DFT results

PET-OMat-S (machine-learned potential) predicts that Ru$_{3}$Ir$_{2}$Co (space group C2/m, No. 12) has a unit cell volume of 162.6 Å³ and a number of atoms in the cell of 12.
DFT (PBEsol) gives Ti$_{3}$WCo$_{2}$ (space group P4/mmm, No. 123) a unit cell volume (6 atoms) of 81.94 Å³.
hybrid DFT (HSE06) predicts that CdSnZn$_{2}$Te$_{4}$ (space group I$\bar{4}$, No. 82) has a unit cell volume of 549.8 Å³ and a number of atoms in the cell of 16.
PET-MAD-S 1.6 (machine-learned potential) predicts that CaLaLiSSe2 (space group Cmcm) has a unit cell volume (Z = 4) of 594.1 Å³ and a volume per atom of 24.75 Å³.
PBE0 predicts that alpha-BiB3O6 (space group C2) has a unit cell volume of 236.6 Å³, a number of formula units Z of 2 and a volume per atom of 11.83 Å³.
DFT (r2SCAN) gives rock-salt scandium nitride a unit cell volume (8 atoms) of 91.77 Å³.
DFT (PBEsol) predicts that Mo$_{5}$Ru$_{2}$ (space group C2/m, No. 12) has a unit cell volume (14 atoms) of 208.6 Å³.
DFT (r2SCAN) gives cubic perovskite barium bismuthate a unit cell volume of 83.60 Å³, a number of formula units Z of 1 and a volume per atom of 16.72 Å³.
DFT (r2SCAN) predicts that Zn$_{2}$TeSe (space group R3m, No. 160) has a unit cell volume (hexagonal axes) of 307.4 Å³, a number of formula units Z of 3 and a volume per atom of 25.62 Å³.
HISS predicts that K$_{2}$TeS$_{2}$ (space group Cmc2$_{1}$, No. 36) has a unit cell volume (Z = 4) of 598.9 Å³.
r2SCAN+rVV10 gives KBOF$_{2}$ (space group P2$_{1}$/c, No. 14) a unit cell volume (60 atoms) of 769.8 Å³ and a volume per atom of 12.83 Å³.
DFT (r2SCAN) predicts that SrCuGe$_{3}$ (space group I4mm, No. 107) has a unit cell volume of 199.4 Å³ and a number of atoms in the cell of 10.
DFT (PBE) predicts that Na$_{2}$Pb$_{2}$Cl$_{3}$I$_{3}$ (space group P$\bar{4}$m2, No. 115) has a unit cell volume of 427.1 Å³ and a number of atoms in the cell of 10.
optB88-vdW gives LaIrGa$_{3}$ (space group I4mm, No. 107) a unit cell volume (Z = 2) of 204.8 Å³.
SevenNet-0 (machine-learned potential) predicts that Ba₆SiGeI₄ (space group Fdd2) has a unit cell volume of 4384 Å³ and a number of formula units Z of 8.
DFT (r2SCAN) predicts that LaAgGe2Al (space group I-4m2) has a unit cell volume of 207.9 Å³ and a number of atoms in the cell of 10.
r2SCAN+rVV10 gives AuAg$_{2}$In (space group P$\bar{3}$m1, No. 164) a unit cell volume of 73.99 Å³ and a number of formula units Z of 1.
MACE-MPA-0 (machine-learned potential) gives MgIr$_{2}$Sn$_{2}$ (space group Pmmn, No. 59) a unit cell volume (10 atoms) of 190.7 Å³.
r2SCANh gives indium monoxide (space group I4/mmm, No. 139) a unit cell volume of 144.2 Å³, a number of atoms in the cell of 8 and a volume per atom of 18.03 Å³.
DFT (PBE) predicts that Al$_{6}$N$_{5}$P (space group Cm, No. 8) has a unit cell volume of 289.5 Å³ and a number of formula units Z of 2.
DFT (PBEsol) gives barium disulfide (space group I4/mcm, No. 140) a unit cell volume of 317.3 Å³, a number of formula units Z of 4 and a volume per atom of 26.44 Å³.
rMS-RPBEl predicts that MoIr2Zn (space group P4/mmm) has a unit cell volume (4 atoms) of 56.60 Å³.
r2SCANh gives titanite-type CaAlSiO$_{4}$F a unit cell volume of 342.1 Å³ and a number of atoms in the cell of 32.
SevenNet-0 (machine-learned potential) gives TiCuAl$_{2}$ (space group Imm2, No. 44) a unit cell volume of 119.3 Å³ and a number of atoms in the cell of 8.
DFT (PBEsol) predicts that SrTiSn$_{2}$Si$_{2}$ (space group Amm2, No. 38) has a unit cell volume of 266.9 Å³, a number of formula units Z of 2 and a volume per atom of 22.24 Å³.
DFT (PBEsol) predicts that LiMgHgP (space group F$\bar{4}$3m, No. 216) has a unit cell volume of 283.6 Å³, a number of formula units Z of 4 and a volume per atom of 17.72 Å³.
DFT (r2SCAN) gives Zr$_{2}$NbRu (space group P4/mmm, No. 123) a unit cell volume of 75.40 Å³ and a number of atoms in the cell of 4.
DFT (PBEsol) gives K2O (space group Pnma) a unit cell volume of 237.4 Å³ and a number of atoms in the cell of 12.
DFT (PBEsol) gives LaPt$_{4}$Ga$_{6}$ (space group P$\bar{6}$m2, No. 187) a unit cell volume of 187.4 Å³ and a number of atoms in the cell of 11.
DFT (LDA) predicts that cubic rhenium trioxide has a unit cell volume (Z = 1) of 50.71 Å³.
TPSS predicts that CaMgNbN$_{3}$ (space group C2, No. 5) has a unit cell volume (24 atoms) of 339.5 Å³.
PET-MAD-S 1.6+D3(BJ) (machine-learned potential) gives Ga2TeSe (space group P63mc) a unit cell volume of 218.1 Å³ and a number of formula units Z of 2.